Calculated properties

[SCAN] Fe5Ge in P-3m1, on the lattice of Fe5Sn: DOS near EF (about ±0.2 eV) = 0.601 states/eV per atom, spin polarisation near the Fermi level = -39.44 %, largest local magnetic moment (spin contribution) = 2.834 μ_B
[DFT (LDA)] TaWMo2C4 in P3m1: DOS near EF (about ±0.2 eV) = 0.349 states/eV per atom
[rVV10] TiSn2S6 in R-3: DOS near EF (about ±0.2 eV) = 0.208 states/eV per atom, VRH shear modulus G = 18.62 GPa, polycrystalline Young's modulus (Hill) = 47.87 GPa, second-order elastic constant C11 = 107.5 GPa, second-order elastic constant C12 = 36.10 GPa, second-order elastic constant C13 = 19.83 GPa
[DFT-r2SCAN] Sr6AlInO2 in Fm-3m, #225, -0.75% isotropic strain within the (001) plane: DOS near EF (about ±0.2 eV) = 0.852 states/eV per atom, energy difference ΔE with respect to the unstrained lattice = 0.429 meV per atom, mean in-plane normal stress in the tension-positive convention = -0.334 GPa
[DFT-HSE06] TaW2MoCo2 in Fmm2, #42, at the lattice parameters of TaNb2MoCo2: DOS near EF (about ±0.2 eV) = 0.446 states/eV per atom
[DFT-r2SCAN] ScPdNi4 in F-43m, #216: DOS near EF (about ±0.2 eV) = 1.064 states/eV per atom
[DFT-r2SCAN] NbTa2Mo5 in I4/mmm, #139: DOS near EF (about ±0.2 eV) = 0.473 states/eV per atom
[DFT-r2SCAN] YRuGa5 in P4/mmm, #123: DOS near EF (about ±0.2 eV) = 0.312 states/eV per atom
[MGGAC] FeCo2PdN in P4/mmm: DOS near EF (about ±0.2 eV) = 0.527 states/eV per atom, spin polarisation near the Fermi level = -76.45 %, largest local magnetic moment (spin contribution) = 3.097 μ_B
[r2SCAN-L] LiNiI4 in P2/m, #10: DOS near EF (about ±0.2 eV) = 0.645 states/eV per atom, spin polarisation near the Fermi level = 41.94 %, largest local magnetic moment (spin contribution) = 0.976 μ_B
[DFT-HSE06] Cu2Au3Sb in Cmmm, #65: DOS near EF (about ±0.2 eV) = 0.233 states/eV per atom, VRH shear modulus G = 20.82 GPa, polycrystalline Young's modulus (Hill) = 58.90 GPa, Poisson's ratio (Voigt–Reuss–Hill average) = 0.415, longitudinal sound velocity vl (polycrystalline) = 3.228 km/s, transverse acoustic velocity vT in polycrystalline form = 1.233 km/s
[DFT (LDA)] CoRh2Ni in I-4m2, #119, at the lattice parameters of CoRh2Pt: DOS near EF (about ±0.2 eV) = 1.981 states/eV per atom, mean Fermi velocity ⟨vF⟩ = 2.041 10⁵ m/s, spin polarisation near the Fermi level = -12.72 %, largest local magnetic moment (spin contribution) = 1.745 μ_B
[r2SCAN+rVV10] La2RhPt3Ge4 in P-4m2, #115 (remark: doubtful): DOS near EF (about ±0.2 eV) = 0.553 states/eV per atom
[MS0] CrV2MoO6 in R3, #146, under biaxial strain of -2.4% in the (0001) plane, other dimensions fixed (remark: doubtful): DOS near EF (about ±0.2 eV) = 0.469 states/eV per atom, largest local magnetic moment (spin contribution) = 2.498 μ_B
[DFT-r2SCAN] Mn2Fe2Co(0001) surface in R-3m, #166, film 9.9 angstroms in thickness: DOS near EF (about ±0.2 eV) = 1.235 states/eV per atom
[DFT-PBEsol] La2Pd4As3Sb in P-4m2, #115: DOS near EF (about ±0.2 eV) = 0.443 states/eV per atom
[AM05] BaPt2In(11-20) surface in R-3m, #166, film 4.6 angstroms in thickness: DOS near EF (about ±0.2 eV) = 0.436 states/eV per atom
[AM05] CaPd3B in P4mm, #99, applied [001]–[110] shear of +4.5%: DOS near EF (about ±0.2 eV) = 0.389 states/eV per atom, energy difference ΔE with respect to the unstrained lattice = 0.657 meV per atom, shear stress τ = 0.329 GPa
[r2SCAN+rVV10] Ni2Te3 in R-3, #148: DOS near EF (about ±0.2 eV) = 0.540 states/eV per atom
[DFT-PBEsol] ZrTa2Si2 in P4/mbm, #127: DOS near EF (about ±0.2 eV) = 0.246 states/eV per atom
[OFR2] TiSe2 in P63mc: DOS near EF (about ±0.2 eV) = 0.297 states/eV per atom
[DFT-PBEsol] HfW3 in P4/mmm, on the lattice of HfNb3: DOS near EF (about ±0.2 eV) = 0.945 states/eV per atom, mean Fermi velocity ⟨vF⟩ = 5.047 10⁵ m/s, directionally averaged bare plasma frequency = 6.700 eV, ħω_p,ab = 6.771 eV, ωp ∥ c = 6.557 eV, directionally averaged resistivity–mean free path product = 6.990 10⁻¹⁶ Ω m²
[SOGGA] Ca3Sn in P63/mmc, #194: DOS near EF (about ±0.2 eV) = 0.343 states/eV per atom
[r2SCAN+SOC] Zr4CN3 in R-3m, #166, external pressure of 6 GPa: DOS near EF (about ±0.2 eV) = 0.289 states/eV per atom
[MN12-SX] hexagonal HfB2, uniaxially strained by -3% along [11-20]: DOS near EF (about ±0.2 eV) = 0.078 states/eV per atom
[DFT-PBEsol] TiAu4 in I4/m, #87, uniaxially strained by +1.5% along [100]: DOS near EF (about ±0.2 eV) = 0.643 states/eV per atom, energy difference ΔE with respect to the unstrained lattice = 1.039 meV per atom, σ_uniaxial (tensile > 0) = 1.454 GPa
[BEEF-vdW] FeTi2Si2(100) surface in P4/mbm, #127, film 12.0 angstroms in thickness: DOS near EF (about ±0.2 eV) = 0.751 states/eV per atom, spin polarisation near the Fermi level = -6.50 %, largest local magnetic moment (spin contribution) = 2.013 μ_B
[DFT-r2SCAN] NbPtAl in P-62m: DOS near EF (about ±0.2 eV) = 0.675 states/eV per atom
[optPBE-vdW] Cu3Al5 in C2/m, #12: DOS near EF (about ±0.2 eV) = 0.324 states/eV per atom
[DFT-PBEsol] TaMoSi3C5 in R3m: DOS near EF (about ±0.2 eV) = 0.380 states/eV per atom
[r2SCAN+SOC] BaPtGa3 in I4mm, #107: DOS near EF (about ±0.2 eV) = 0.457 states/eV per atom
[HISS+SOC] TiIr7 in Fm-3m, #225, +1% isotropic strain within the (001) plane: DOS near EF (about ±0.2 eV) = 0.616 states/eV per atom, energy difference ΔE with respect to the unstrained lattice = 5.713 meV per atom, mean in-plane normal stress in the tension-positive convention = 6.522 GPa